| Compound | Symmetry | Method | Remark | Highest Γ-point phonon frequency [cm-1] |
|---|---|---|---|---|
| TlGa$_{2}$AsSe$_{6}$ | P1, triclinic | r2SCAN+rVV10 | without LO-TO splitting | 294 |